First-principles data

At the r²SCAN+rVV10 shifted to the HSE06 gap level, Cl8H2PuSr (space group C2/m) shows a refractive index at long wavelengths of 1.72, an electronic permittivity of 2.96, a refractive index at 589 nm of 1.76, a birefringence at long wavelengths of 0.135, a birefringence at 589 nm of 0.151 and an onset of direct absorption at 1 per μm of 3.47 eV.
At the r²SCAN+U shifted to the HSE06 gap level, ClH3Ni2O3 (space group R-3m) shows a refractive index at long wavelengths of 1.75, an electronic permittivity of 3.06, a refractive index at 589 nm of 1.77, a birefringence at long wavelengths of 0.019, a birefringence at 589 nm of 0.022 and a Abbe number of 45.
At the r²SCAN shifted to the HSE06 gap level, MgO (space group Ibam) shows a refractive index at long wavelengths of 1.62, an electronic permittivity of 2.63, a refractive index at 589 nm of 1.64, a birefringence at long wavelengths of 0.022, a birefringence at 589 nm of 0.024 and a Abbe number of 46. In experiments on MgO (periclase, Fm-3m), the refractive index is 1.74 (visible light). In experiments on MgO (phase not stated), the electronic permittivity is 2.95 (optical frequencies).
At the r²SCAN+rVV10 shifted to the HSE06 gap level, K2PaSe3 (space group C2/m) shows a refractive index at long wavelengths of 2.11, an electronic permittivity of 4.44, a refractive index at 589 nm of 2.19, a birefringence at long wavelengths of 0.090, a birefringence at 589 nm of 0.109 and an onset of direct absorption at 1 per μm of 2.58 eV.
At the r²SCAN+U shifted to the HSE06 gap level, yttrium manganese oxide (YMnO3) (space group P2_1/m) shows a refractive index at long wavelengths of 2.06, an electronic permittivity of 4.24, a refractive index at 589 nm of 2.13, a birefringence at long wavelengths of 0.298, a birefringence at 589 nm of 0.371 and a Abbe number of 19. Experimentally, YMnO3 (hexagonal, P63cm) has a refractive index of 4 (far infrared, 15 to 50 cm-1, far-infrared transmission).
At the r²SCAN+rVV10 shifted to the HSE06 gap level, cesium rubidium copper bromide (CsRbCuBr4) (space group P2_1/m) shows a refractive index at long wavelengths of 1.88, an electronic permittivity of 3.53, a refractive index at 589 nm of 1.84, a birefringence at long wavelengths of 0.270, a birefringence at 589 nm of 0.613 and an onset of direct absorption at 1 per μm of 1.64 eV.
According to r²SCAN+rVV10 shifted to the HSE06 gap, Br4Cs5H (space group I4/mmm) has a refractive index at long wavelengths of 1.63, an electronic permittivity of 2.64, a refractive index at 589 nm of 1.66, a birefringence at long wavelengths of 0.003, a birefringence at 589 nm of 0.006 and a Abbe number of 28.
At the r²SCAN+rVV10 shifted to the HSE06 gap level, Cs2Gd2S3Se (space group P3m1) shows a refractive index at long wavelengths of 2.23, an electronic permittivity of 4.99, a refractive index at 589 nm of 2.36, a birefringence at long wavelengths of 0.068, a birefringence at 589 nm of 0.094 and an onset of direct absorption at 1 per μm of 3.30 eV.
At the r²SCAN shifted to the HSE06 gap level, yttrium rhodium oxide (Y6RhO12) (space group R-3) shows a refractive index at long wavelengths of 2.56, an electronic permittivity of 6.55, a refractive index at 589 nm of 2.68, a birefringence at long wavelengths of 0.021, a birefringence at 589 nm of 0.797 and an onset of direct absorption at 1 per μm of 1.44 eV.
At the r²SCAN+rVV10 shifted to the HSE06 gap level, C14H13CuN5O2 (space group P-1) shows a refractive index at long wavelengths of 1.86, an electronic permittivity of 3.45, a refractive index at 589 nm of 1.93, a birefringence at long wavelengths of 0.390, a birefringence at 589 nm of 0.447 and a Abbe number of 15.
At the r²SCAN+rVV10 shifted to the HSE06 gap level, C2CuF6O6S2 (space group P-1) shows a refractive index at long wavelengths of 1.54, an electronic permittivity of 2.37, a refractive index at 589 nm of 1.55, a birefringence at long wavelengths of 0.084, a birefringence at 589 nm of 0.093 and a Abbe number of 54.
At the r²SCAN shifted to the HSE06 gap level, strontium bismuth oxide (Sr2Bi2O5) (space group Pnma) shows a refractive index at long wavelengths of 2.06, an electronic permittivity of 4.25, a refractive index at 589 nm of 2.15, a birefringence at long wavelengths of 0.066, a birefringence at 589 nm of 0.128 and a Abbe number of 14.